First-principles data

r2SCAN run on Rh₂GaB₂ [I4/mmm] finished: electrons per atom (filled shells, B 2p) = 2.2, band centre from the Fermi level (filled shells, B 2p) = -5.29 eV
r²SCAN+rVV10 run on CdC12N2H10Br2 [P-1] finished: electrons per atom (filled shells, N 2p) = 3.6, band centre from the valence band top (filled shells, N 2p) = -4.32 eV, electrons per atom (filled shells, H 1s) = 0.7, band centre from the valence band top (filled shells, H 1s) = -5.89 eV, electrons per atom (filled shells, Cd 4d) = 10, band centre from the valence band top (filled shells, Cd 4d) = -6.81 eV
r2SCAN run on K₄TiO₄ [P-1] finished: electrons per atom (filled shells, K 3p) = 6.0, band centre from the valence band top (filled shells, K 3p) = -12.29 eV, electrons per atom (filled shells, Ti 3d) = 2.1, band centre from the valence band top (filled shells, Ti 3d) = -1.63 eV, electrons per atom (filled shells, O 2p) = 5.1, band centre from the valence band top (filled shells, O 2p) = -1.01 eV
r²SCAN+rVV10 run on Y₈Sb₃AsTe₄ [R-3m] finished: electrons per atom (filled shells, Y 4d) = 2.1, electrons per atom (filled shells, Sb 5s) = 1.5, band centre from the Fermi level (filled shells, Sb 5s) = -10.03 eV, electrons per atom (filled shells, Sb 5p) = 3.9, band centre from the Fermi level (filled shells, Sb 5p) = -3.09 eV, electrons per atom (filled shells, As 4s) = 1.5
r2SCAN run on Ag₂MnCr₂Se₆ [C2/m] finished: electrons per atom (filled shells, Ag 4d) = 9.8, band centre from the valence band top (filled shells, Ag 4d) = -3.91 eV, electrons per atom (filled shells, Mn 3d) = 5.3, band centre from the valence band top (filled shells, Mn 3d) = -3.73 eV, electrons per atom (filled shells, Cr 3d) = 4.7, band centre from the valence band top (filled shells, Cr 3d) = -2.41 eV
r²SCAN+rVV10 run on FeCrTe₄ [P2/m] finished: electrons per atom (filled shells, Te 5p) = 4.3, band centre from the Fermi level (filled shells, Te 5p) = -2.92 eV
r2SCAN run on Mg₁₁In₉Ga₄ [Cmmm] finished: electrons per atom (filled shells, Ga 4p) = 2.7, band centre from the Fermi level (filled shells, Ga 4p) = -3.04 eV
r2SCAN run on PuMnGe [P6₃/mmc] finished: electrons per atom (filled shells, Pu 6d) = 2.8, band centre from the Fermi level (filled shells, Pu 6d) = -3.16 eV, electrons per atom (filled shells, Pu 5f) = 5.4, band centre from the Fermi level (filled shells, Pu 5f) = -1.39 eV, electrons per atom (filled shells, Mn 3d) = 5.5, band centre from the Fermi level (filled shells, Mn 3d) = -3.36 eV
r2SCAN run on MgBe₂F₆ [C2/c] finished: electrons per atom (filled shells, F 2p) = 5.7, band centre from the valence band top (filled shells, F 2p) = -1.72 eV
r²SCAN+rVV10 run on C₁₀H₁₂MnN₂O₆ [C2/c] finished: electrons per atom (filled shells, C 2p) = 2.5, band centre from the valence band top (filled shells, C 2p) = -6.37 eV, electrons per atom (filled shells, O 2p) = 4.8, band centre from the valence band top (filled shells, O 2p) = -4.61 eV
r2SCAN run on YbCuAl [P-62m] finished: electrons per atom (filled shells, Al 3p) = 2.3, band centre from the Fermi level (filled shells, Al 3p) = -2.60 eV
r2SCAN run on Li2Sc2USe6 [C2/m] finished: electrons per atom (filled shells, Sc 3d) = 1.6, electrons per atom (filled shells, U 6d) = 2.4, electrons per atom (filled shells, U 5f) = 2.9, band centre from the valence band top (filled shells, U 5f) = -0.61 eV, electrons per atom (filled shells, Se 4p) = 4.7, band centre from the valence band top (filled shells, Se 4p) = -2.51 eV
r2SCAN run on EuCo₂Ga₃ [Cmcm] finished: electrons per atom (filled shells, Ga 4s) = 1.1, band centre from the Fermi level (filled shells, Ga 4s) = -7.03 eV, electrons per atom (filled shells, Ga 4p) = 2.3, band centre from the Fermi level (filled shells, Ga 4p) = -3.40 eV
r2SCAN run on Cs4RbReO6 [C2/m] finished: electrons per atom (filled shells, O 2p) = 5.1, band centre from the valence band top (filled shells, O 2p) = -1.62 eV
r²SCAN+rVV10 run on Sn2GeS4 [Cm] finished: electrons per atom (filled shells, Sn 5s) = 1.8, band centre from the valence band top (filled shells, Sn 5s) = -6.35 eV, electrons per atom (filled shells, Sn 5p) = 1.7, electrons per atom (filled shells, Ge 4s) = 1.2, band centre from the valence band top (filled shells, Ge 4s) = -11.43 eV, electrons per atom (filled shells, Ge 4p) = 2.2
r2SCAN run on Ca₃Mg₂Zn₇ [R-3m] finished: electrons per atom (filled shells, Zn 3d) = 10, band centre from the Fermi level (filled shells, Zn 3d) = -7.37 eV
r2SCAN run on MgPt₄ [Imma] finished: electrons per atom (filled shells, Pt 5d) = 9.0, band centre from the Fermi level (filled shells, Pt 5d) = -3.26 eV
r2SCAN run on CsRbMgPb [P21/m] finished: electrons per atom (filled shells, Pb 6p) = 4.0, band centre from the valence band top (filled shells, Pb 6p) = -0.69 eV
r2SCAN run on ScO [R-3m] finished: electrons per atom (filled shells, Sc 3d) = 1.4, band centre from the Fermi level (filled shells, Sc 3d) = -3.94 eV, electrons per atom (filled shells, O 2p) = 5.0, band centre from the Fermi level (filled shells, O 2p) = -5.71 eV
r2SCAN run on Pd₄Zn₃Si [I4/mmm] finished: electrons per atom (filled shells, Pd 4d) = 9.5, band centre from the Fermi level (filled shells, Pd 4d) = -3.69 eV, electrons per atom (filled shells, Zn 3d) = 10, band centre from the Fermi level (filled shells, Zn 3d) = -7.69 eV, electrons per atom (filled shells, Si 3p) = 3.1, band centre from the Fermi level (filled shells, Si 3p) = -4.49 eV
r2SCAN run on EuYCuSeS₂ [Cmcm] finished: electrons per atom (filled shells, Se 4p) = 4.7, band centre from the valence band top (filled shells, Se 4p) = -4.25 eV, electrons per atom (filled shells, S 3p) = 4.8, band centre from the valence band top (filled shells, S 3p) = -4.12 eV
r2SCAN run on TiCuGa [Immm] finished: electrons per atom (filled shells, Ga 4p) = 2.7, band centre from the Fermi level (filled shells, Ga 4p) = -3.25 eV
r²SCAN+rVV10 run on AcI₂F [R3m] finished: electrons per atom (filled shells, F 2p) = 5.4, band centre from the valence band top (filled shells, F 2p) = -4.72 eV
r2SCAN run on low-temperature argyrodite Cu₈GeS₆ finished: electrons per atom (filled shells, Cu 3d) = 9.8, band centre from the valence band top (filled shells, Cu 3d) = -2.27 eV, electrons per atom (filled shells, Ge 4s) = 1.2, band centre from the valence band top (filled shells, Ge 4s) = -11.40 eV, electrons per atom (filled shells, Ge 4p) = 2.2, electrons per atom (filled shells, S 3p) = 4.8
r2SCAN run on HfVW [Imma] finished: electrons per atom (filled shells, Hf 5d) = 3.0, band centre from the Fermi level (filled shells, Hf 5d) = -1.35 eV, electrons per atom (filled shells, V 3d) = 3.9, band centre from the Fermi level (filled shells, V 3d) = -1.13 eV, electrons per atom (filled shells, W 5d) = 5.1, band centre from the Fermi level (filled shells, W 5d) = -1.89 eV
r2SCAN run on Co₆AuP₄ [P-6m2] finished: electrons per atom (filled shells, Co 3d) = 8.0, band centre from the Fermi level (filled shells, Co 3d) = -2.30 eV, electrons per atom (filled shells, Au 5d) = 9.5, band centre from the Fermi level (filled shells, Au 5d) = -5.39 eV, electrons per atom (filled shells, P 3p) = 3.7, band centre from the Fermi level (filled shells, P 3p) = -5.81 eV
r2SCAN run on LaAu2GaGe [P4/nmm] finished: electrons per atom (filled shells, Ga 4s) = 1.2, band centre from the Fermi level (filled shells, Ga 4s) = -6.61 eV, electrons per atom (filled shells, Ga 4p) = 2.3, band centre from the Fermi level (filled shells, Ga 4p) = -3.27 eV, electrons per atom (filled shells, Ge 4s) = 1.5, band centre from the Fermi level (filled shells, Ge 4s) = -8.86 eV
r2SCAN run on CaRhIn₄ [Pmma] finished: electrons per atom (filled shells, Rh 4d) = 8.5, band centre from the Fermi level (filled shells, Rh 4d) = -2.48 eV, electrons per atom (filled shells, In 5s) = 1.1, band centre from the Fermi level (filled shells, In 5s) = -5.70 eV, electrons per atom (filled shells, In 5p) = 2.2, band centre from the Fermi level (filled shells, In 5p) = -3.05 eV
r2SCAN run on ordered Ba₀.₅Sr₀.₅Mg₅ [Pmmm] finished: electrons per atom (filled shells, Ba 5p) = 6.0, band centre from the Fermi level (filled shells, Ba 5p) = -13.93 eV
r²SCAN+U run on LaFeGe2O7 [P21/c] finished: electrons per atom (filled shells, Ge 4s) = 0.5, band centre from the valence band top (filled shells, Ge 4s) = -7.17 eV, electrons per atom (filled shells, Ge 4p) = 1.0, band centre from the valence band top (filled shells, Ge 4p) = -4.01 eV, electrons per atom (filled shells, O 2p) = 5.0, band centre from the valence band top (filled shells, O 2p) = -2.36 eV
r2SCAN run on Nb₄ZnGeC₂ [P-6m2] finished: electrons per atom (filled shells, Nb 4d) = 4.2, band centre from the Fermi level (filled shells, Nb 4d) = -3.10 eV, electrons per atom (filled shells, Zn 3d) = 9.9, band centre from the Fermi level (filled shells, Zn 3d) = -6.90 eV, electrons per atom (filled shells, Ge 4s) = 1.3, band centre from the Fermi level (filled shells, Ge 4s) = -9.05 eV
r2SCAN run on YPd₄Sn [Pbam] finished: electrons per atom (filled shells, Sn 5p) = 2.8, band centre from the Fermi level (filled shells, Sn 5p) = -3.70 eV